r2SCAN+rVV10 run on GeNi₃S₅ (space group Pbca) finished: formation energy = -0.45 eV/atom